## MgRu2Ge (space group Cmcm)
r²SCAN results
formation energy relative to the convex hull: 111 meV/atom
cohesive energy (E$_{coh}$): 4.71 eV atom⁻¹
density of states at the Fermi level: 0.49 per eV per atom
bare linear specific-heat coefficient γ$_b$: 4.64 mJ/(mol K²)
calculated density: 8.41 g/cc

## monoclinic Ca$_2$MgSbO$_6$ (space group P2$_1$/c)
r²SCAN results
formation energy relative to the convex hull: 75 meV/atom
cohesive energy (E$_{coh}$): 5.01 eV atom⁻¹
density of states at the Fermi level: 0.45 per eV per atom
bare linear specific-heat coefficient γ$_b$: 10.6 mJ/(mol K²)
calculated density: 4.47 g/cc
formation energy with SOC: -2.459 eV atom⁻¹

## CuAl4 (space group I4/m)
r²SCAN results
formation energy relative to the convex hull: 107 meV/atom
cohesive energy (E$_{coh}$): 3.67 eV atom⁻¹
density of states at the Fermi level: 0.33 per eV per atom
bare linear specific-heat coefficient γ$_b$: 3.90 mJ/(mol K²)
calculated density: 3.80 g/cc

## hexagonal Ca$_2$AgZn$_2$P$_3$ (space group P6$_3$/mmc)
r²SCAN results
formation energy relative to the convex hull: 39 meV/atom
cohesive energy (E$_{coh}$): 3.34 eV atom⁻¹
density of states at the Fermi level: 0.03 per eV per atom
bare linear specific-heat coefficient γ$_b$: 0.48 mJ/(mol K²)
calculated density: 4.29 g/cc

## monoclinic CaIrGaSn (space group C2/m)
r²SCAN results
formation energy relative to the convex hull: 17 meV/atom
cohesive energy (E$_{coh}$): 4.47 eV atom⁻¹
density of states at the Fermi level: 0.41 per eV per atom
bare linear specific-heat coefficient γ$_b$: 3.88 mJ/(mol K²)
calculated density: 8.38 g/cc
formation energy with SOC: -0.636 eV atom⁻¹

## tetragonal Mn$_6$FeCo (space group P4/mmm)
r²SCAN results
formation energy relative to the convex hull: 59 meV/atom
cohesive energy (E$_{coh}$): 3.62 eV atom⁻¹
density of states at the Fermi level: 0.35 per eV per atom
bare linear specific-heat coefficient γ$_b$: 6.72 mJ/(mol K²)
calculated density: 7.24 g/cc

## KNa9Tl3 (space group C2/m)
r²SCAN results
formation energy relative to the convex hull: 15 meV/atom
cohesive energy (E$_{coh}$): 1.38 eV atom⁻¹
density of states at the Fermi level: 0.42 per eV per atom
bare linear specific-heat coefficient γ$_b$: 12.7 mJ/(mol K²)
calculated density: 3.25 g/cc
formation energy with SOC: -0.109 eV atom⁻¹

## Pt2P (space group Cmc21)
r²SCAN results
formation energy relative to the convex hull: 131 meV/atom
cohesive energy (E$_{coh}$): 5.27 eV atom⁻¹
density of states at the Fermi level: 0.25 per eV per atom
bare linear specific-heat coefficient γ$_b$: 1.74 mJ/(mol K²)
calculated density: 15.16 g/cc
formation energy with SOC: -0.321 eV atom⁻¹

## orthorhombic La$_3$ZnGa (space group Fmmm)
r²SCAN results
formation energy relative to the convex hull: 50 meV/atom
cohesive energy (E$_{coh}$): 3.60 eV atom⁻¹
density of states at the Fermi level: 0.89 per eV per atom
bare linear specific-heat coefficient γ$_b$: 10.45 mJ/(mol K²)
calculated density: 6.44 g/cc

## trigonal PtAlRhO$_6$ (space group P$\bar{3}$1c)
r²SCAN results
formation energy relative to the convex hull: 81 meV/atom
cohesive energy (E$_{coh}$): 4.90 eV atom⁻¹
density of states at the Fermi level: 0.21 per eV per atom
bare linear specific-heat coefficient γ$_b$: 4.41 mJ/(mol K²)
calculated density: 7.91 g/cc
formation energy with SOC: -1.379 eV atom⁻¹

## tetragonal Sr$_2$LaIn (space group P4mm)
r²SCAN results
formation energy relative to the convex hull: 109 meV/atom
cohesive energy (E$_{coh}$): 2.75 eV atom⁻¹
density of states at the Fermi level: 0.89 per eV per atom
bare linear specific-heat coefficient γ$_b$: 8.36 mJ/(mol K²)
calculated density: 4.25 g/cc

## Y3Pt3Al (space group Cmcm)
r²SCAN results
formation energy relative to the convex hull: 61 meV/atom
cohesive energy (E$_{coh}$): 5.96 eV atom⁻¹
density of states at the Fermi level: 0.50 per eV per atom
bare linear specific-heat coefficient γ$_b$: 8.26 mJ/(mol K²)
calculated density: 9.71 g/cc
formation energy with SOC: -1.228 eV atom⁻¹

## Mn2RhAuN (space group P4/mmm)
r²SCAN results
formation energy relative to the convex hull: 1 meV/atom
cohesive energy (E$_{coh}$): 4.44 eV atom⁻¹
density of states at the Fermi level: 0.40 per eV per atom
bare linear specific-heat coefficient γ$_b$: 4.75 mJ/(mol K²)
calculated density: 10.78 g/cc
formation energy with SOC: -0.422 eV atom⁻¹

## monoclinic La$_8$PtIn$_2$ (space group C2/m)
r²SCAN results
formation energy relative to the convex hull: 34 meV/atom
cohesive energy (E$_{coh}$): 4.32 eV atom⁻¹
density of states at the Fermi level: 0.87 per eV per atom
bare linear specific-heat coefficient γ$_b$: 22.5 mJ/(mol K²)
calculated density: 7.24 g/cc
formation energy with SOC: -0.501 eV atom⁻¹

## cubic La$_5$Fe$_3$Al$_2$ (space group I2$_1$3)
r²SCAN results
formation energy relative to the convex hull: 214 meV/atom
cohesive energy (E$_{coh}$): 4.07 eV atom⁻¹
density of states at the Fermi level: 0.78 per eV per atom
bare linear specific-heat coefficient γ$_b$: 18.3 mJ/(mol K²)
calculated density: 6.13 g/cc

## rhombohedral BaZnSbI (space group R$\bar{3}$m)
r²SCAN+rVV10 results
formation energy relative to the convex hull: 101 meV/atom
cohesive energy (E$_{coh}$): 3.14 eV atom⁻¹
density of states at the Fermi level: 0.016 per eV per atom
bare linear specific-heat coefficient γ$_b$: 0.16 mJ/(mol K²)
calculated density: 5.21 g/cc
formation energy with SOC: -1.096 eV atom⁻¹